Calculated properties

We ran r2SCAN+rVV10 on C30H30Dy2N2O16 in P-1, #2 and found that its elastic tensor component C11 is 51.3 GPa, its elastic tensor component C12 is 25.0 GPa, its elastic tensor component C13 is 28.2 GPa, its elastic tensor component C22 is 62.9 GPa, its elastic tensor component C23 is 15.2 GPa and its elastic tensor component C33 is 26.5 GPa.
We ran r2SCAN+rVV10 on β-OPb and found that its elastic tensor component C44 is 41.6 GPa, its elastic tensor component C55 is 11.8 GPa and its elastic tensor component C66 is 2.7 GPa.
When SrNiF6 in R-3 is calculated with r2SCAN+U, the elastic tensor component C11 is 49.0 GPa, the elastic tensor component C12 is 17.1 GPa, the elastic tensor component C13 is 18.2 GPa, the elastic tensor component C33 is 60.7 GPa, the elastic tensor component C44 is 22.7 GPa and the elastic tensor component C14 is -6.3 GPa.
We ran DFT (r2SCAN) on BeMgP4Si2 in I-4, #82 and found that its elastic tensor component C11 is 137 GPa, its elastic tensor component C12 is 59.2 GPa, its elastic tensor component C13 is 66.1 GPa, its elastic tensor component C33 is 137 GPa, its elastic tensor component C44 is 66.7 GPa and its elastic tensor component C66 is 61.7 GPa.
When S3Sc2 in P-1, #2 is calculated with DFT (r2SCAN), the elastic tensor component C45 is 0.0 GPa, the elastic tensor component C46 is 2.7 GPa and the elastic tensor component C56 is 0.5 GPa.
We ran r2SCAN+rVV10 on high-pressure monoclinic NbS3 and found that its elastic tensor component C44 is 36.3 GPa, its elastic tensor component C55 is 26.1 GPa, its elastic tensor component C66 is 22.3 GPa, its elastic tensor component C15 is 4.3 GPa, its elastic tensor component C25 is 6.3 GPa and its elastic tensor component C35 is 12.8 GPa.
We ran DFT (r2SCAN) on BiO5PPb in P-1, #2 and found that its elastic tensor component C44 is 28.3 GPa, its elastic tensor component C55 is 37.2 GPa, its elastic tensor component C66 is 23.5 GPa, its elastic tensor component C14 is -4.1 GPa, its elastic tensor component C15 is -1.2 GPa and its elastic tensor component C16 is 9.0 GPa.
We ran r2SCAN+U on CaCrLaO6Ta in Pc, #7 and found that its elastic tensor component C44 is 69.0 GPa, its elastic tensor component C55 is 58.2 GPa, its elastic tensor component C66 is 86.5 GPa, its elastic tensor component C15 is -17.0 GPa, its elastic tensor component C25 is -10.6 GPa and its elastic tensor component C35 is 5.1 GPa.
When C5H9N9O2S in P-1, #2 is calculated with r2SCAN+rVV10, the elastic tensor component C45 is -4.9 GPa, the elastic tensor component C46 is -2.2 GPa and the elastic tensor component C56 is -1.2 GPa.
When Ga2LaZn2 in I4/mmm, #139 is calculated with DFT (r2SCAN), the elastic tensor component C11 is 151 GPa, the elastic tensor component C12 is 30.9 GPa, the elastic tensor component C13 is 59.1 GPa, the elastic tensor component C33 is 122 GPa, the elastic tensor component C44 is 66.1 GPa and the elastic tensor component C66 is 50.7 GPa.
When C3O2Zr8 in C2/m, #12 is calculated with DFT (r2SCAN), the elastic tensor component C44 is 96.8 GPa, the elastic tensor component C55 is 83.7 GPa, the elastic tensor component C66 is 96.5 GPa, the elastic tensor component C15 is 12.7 GPa, the elastic tensor component C25 is 18.9 GPa and the elastic tensor component C35 is -14.9 GPa.
When AgFe2S3 in P2_1/c, #14 is calculated with DFT (r2SCAN), the elastic tensor component C46 is -3.6 GPa.
When ZrRhPtAu in Pmmm is calculated with DFT (r2SCAN), the elastic tensor component C11 is 324 GPa, the elastic tensor component C12 is 170 GPa, the elastic tensor component C13 is 168 GPa, the elastic tensor component C22 is 314 GPa, the elastic tensor component C23 is 153 GPa and the elastic tensor component C33 is 313 GPa.
When Cr5RbS8 in C2/m, #12 is calculated with DFT (r2SCAN), the elastic tensor component C46 is 9.5 GPa.
When MnPd5Al2 in I4/mmm is calculated with DFT (r2SCAN), the elastic tensor component C11 is 226 GPa, the elastic tensor component C12 is 113 GPa, the elastic tensor component C13 is 143 GPa, the elastic tensor component C33 is 195 GPa, the elastic tensor component C44 is 91.0 GPa and the elastic tensor component C66 is 60.3 GPa.
We ran DFT (r2SCAN) on Er(HSO4)3 in P21/c and found that its elastic tensor component C44 is 21.7 GPa, its elastic tensor component C55 is 34.0 GPa, its elastic tensor component C66 is 33.6 GPa, its elastic tensor component C15 is -5.3 GPa, its elastic tensor component C25 is -3.1 GPa and its elastic tensor component C35 is -9.4 GPa.
When MnSb2F8 in C2/m is calculated with r2SCAN+U+rVV10, the elastic tensor component C44 is 16.2 GPa, the elastic tensor component C55 is 30.6 GPa, the elastic tensor component C66 is 8.3 GPa, the elastic tensor component C15 is -0.5 GPa, the elastic tensor component C25 is 16.7 GPa and the elastic tensor component C35 is 8.8 GPa.
We ran r2SCAN+U+rVV10 on CoSiF6·6H2O in P-1, #2 and found that its elastic tensor component C45 is 2.1 GPa, its elastic tensor component C46 is 2.3 GPa and its elastic tensor component C56 is 1.2 GPa.
We ran DFT (r2SCAN) on SrNiGeN in P4/nmm and found that its elastic tensor component C11 is 153 GPa, its elastic tensor component C12 is 75.0 GPa, its elastic tensor component C13 is 71.2 GPa, its elastic tensor component C33 is 199 GPa, its elastic tensor component C44 is 41.7 GPa and its elastic tensor component C66 is 67.9 GPa.
We ran DFT (r2SCAN) on IrSi3Tb in I4mm, #107 and found that its elastic tensor component C11 is 224 GPa, its elastic tensor component C12 is 80.1 GPa, its elastic tensor component C13 is 99.8 GPa, its elastic tensor component C33 is 256 GPa, its elastic tensor component C44 is 67.8 GPa and its elastic tensor component C66 is 56.6 GPa.
When Ni4Ta in I4/m, #87 is calculated with DFT (r2SCAN), the elastic tensor component C11 is 326 GPa, the elastic tensor component C12 is 178 GPa, the elastic tensor component C13 is 205 GPa, the elastic tensor component C33 is 293 GPa, the elastic tensor component C44 is 125 GPa and the elastic tensor component C66 is 84.7 GPa.
When Y2Mg3Cu4 in C2/m is calculated with DFT (r2SCAN), the elastic tensor component C46 is 0.3 GPa.
When O5PSnV in P-1, #2 is calculated with r2SCAN+U, the elastic tensor component C11 is 152 GPa, the elastic tensor component C12 is 41.9 GPa, the elastic tensor component C13 is 52.4 GPa, the elastic tensor component C22 is 206 GPa, the elastic tensor component C23 is 31.4 GPa and the elastic tensor component C33 is 146 GPa.
When Ca2AuAs in Fm-3m is calculated with DFT (r2SCAN), the elastic tensor component C11 is 128 GPa, the elastic tensor component C12 is 20.0 GPa and the elastic tensor component C44 is 23.7 GPa.